{"formula": "cubic Ir3PtSn8", "sg": "Pm-3m, cubic", "xc": "r²SCAN", "cell volume (12 atoms) [Å³]": 260.1}
{"formula": "orthorhombic GeB3", "sg": "Imma, orthorhombic", "xc": "HSE", "unit cell volume [Å³]": 677.8, "number of atoms in the cell": 64, "volume per atom [Å³]": 10.59}
{"formula": "tetragonal ThRu2Si2", "sg": "I4/mmm, tetragonal", "xc": "r²SCAN", "unit cell volume [Å³]": 172.5, "number of atoms in the cell": 10}
{"formula": "cubic ThS2", "sg": "Fm-3m, cubic", "xc": "SevenNet-l3i5 (machine-learned potential)", "cell volume [Å³]": 302.4, "number of atoms in the cell": 12}
{"formula": "tetragonal RhNi3Al4", "sg": "P4/mmm, tetragonal", "xc": "PET-OMat-S (machine-learned potential)", "unit cell volume (8 atoms) [Å³]": 99.65}
{"formula": "monoclinic Mo2O5", "sg": "C2/c, monoclinic", "xc": "r2SCAN+rVV10", "volume of the conventional unit cell (Z = 4) [Å³]": 319.5}
{"formula": "Rb5Al13O22", "sg": "R3", "xc": "r2SCAN+rVV10", "cell volume V (hexagonal axes, 120 atoms) [Å³]": 1500, "volume per atom [Å³]": 12.50}
{"formula": "monoclinic Fe4OF7", "sg": "Pc, monoclinic", "xc": "PBE+U", "cell volume (24 atoms) [Å³]": 298.1}
{"formula": "In4As3Bi", "sg": "Amm2", "xc": "vdW-DF-cx", "unit-cell volume [Å³]": 502.6, "number of formula units Z": 2}
{"formula": "rhombohedral ordered In0.2Ga0.8P0.4Sb0.6", "sg": "R3m, rhombohedral", "xc": "revPBE+D3(BJ)", "cell volume V (hexagonal axes, 30 atoms) [Å³]": 784.2, "volume per atom [Å³]": 26.14}
{"formula": "tetragonal LuY3Ag2", "sg": "P4/mmm, tetragonal", "xc": "rSCAN", "unit cell volume (Z = 1) [Å³]": 158.0}
{"formula": "La2SnPbO2", "sg": "P4mm", "xc": "SevenNet-0 (machine-learned potential)", "unit cell volume (Z = 1) [Å³]": 146.9}
{"formula": "Ga5P4As", "sg": "Cm", "xc": "GGA-PBEsol", "unit cell volume [Å³]": 411.3, "number of formula units Z": 2}
{"formula": "orthorhombic Ti5Al", "sg": "Cmmm, orthorhombic", "xc": "vdW-DF2", "cell volume V [Å³]": 209.6, "number of formula units Z": 2}
{"formula": "CaCuGa4", "sg": "Cmcm", "xc": "r²SCAN", "unit cell volume [Å³]": 425.8, "number of formula units Z": 4}
{"formula": "orthorhombic Ni8ZnSi2", "sg": "Immm, orthorhombic", "xc": "MACE-MPA-0 (machine-learned potential)", "unit cell volume (Z = 2) [Å³]": 250.1}
{"formula": "Hf2MnFe4Pt", "sg": "Fd-3m", "xc": "r²SCAN", "unit cell volume [Å³]": 1900, "number of atoms in the cell": 128}
{"formula": "Cd2AlAsCl4", "sg": "I41/a", "xc": "r2SCAN+rVV10", "unit cell volume [Å³]": 845.4, "number of atoms in the cell": 32, "volume per atom [Å³]": 26.42}
{"formula": "hexagonal LaIrPt", "sg": "P-6m2, hexagonal", "xc": "BLYP", "volume of the conventional unit cell [Å³]": 72.46, "number of atoms in the cell": 3}
{"formula": "tetragonal MgAgP", "sg": "P4/nmm, tetragonal", "xc": "r2SCAN+rVV10", "unit cell volume [Å³]": 104.8, "number of formula units Z": 2}
{"formula": "cubic LiIrIn2", "sg": "Fm-3m, cubic", "xc": "rev-vdW-DF2", "volume of the unit cell [Å³]": 278.7, "number of formula units Z": 4}
{"formula": "orthorhombic CsHgZnSe2", "sg": "Cmme, orthorhombic", "xc": "r2SCAN+D4", "unit cell volume [Å³]": 637.4, "number of formula units Z": 4}
{"formula": "tetragonal TiFe2Pt", "sg": "P4/mmm, tetragonal", "xc": "r²SCAN", "unit cell volume [Å³]": 54.20, "number of atoms in the cell": 4}
{"formula": "monoclinic SiS2", "sg": "P2_1/c, monoclinic", "xc": "r2SCAN+rVV10", "unit cell volume (Z = 4) [Å³]": 274.6}
{"formula": "monoclinic Tl3AlGa2Se4Te2", "sg": "Cm, monoclinic", "xc": "rVV10", "cell volume V (24 atoms) [Å³]": 746.8}
{"formula": "fcc Rh", "xc": "GGA-PBEsol", "volume of the conventional unit cell [Å³]": 54.16, "number of atoms in the cell": 4}
{"formula": "rhombohedral ordered In0.75Al0.25As0.75P0.25", "sg": "R3m, rhombohedral", "xc": "GGA-PBEsol", "unit cell volume (hexagonal axes) [Å³]": 625.8, "number of atoms in the cell": 24}
{"formula": "cubic Fe4AlGaO8", "sg": "F-43m, cubic", "xc": "PET-OMat-S (machine-learned potential)", "volume of the unit cell [Å³]": 592.0, "number of formula units Z": 4, "volume per atom [Å³]": 10.57}
{"formula": "monoclinic Y4PdNi", "sg": "C2/c, monoclinic", "xc": "GGA-PBEsol", "unit cell volume (Z = 4) [Å³]": 587.6}
{"formula": "tetragonal SrCaMnSeO6", "sg": "I-4, tetragonal", "xc": "GGA-PBEsol", "remark": "not the ground state", "conventional cell volume (Z = 2) [Å³]": 226.5, "volume per atom [Å³]": 11.33}
{"formula": "monoclinic AuCuZn4", "sg": "C2/m, monoclinic", "xc": "vdW-DF3-opt1", "unit cell volume [Å³]": 166.9, "number of atoms in the cell": 12}
{"formula": "Ba2Ca2Ag4BiSb3", "sg": "Cm", "xc": "GGA-PBEsol", "volume of the conventional unit cell [Å³]": 657.8, "number of formula units Z": 2, "volume per atom [Å³]": 27.41}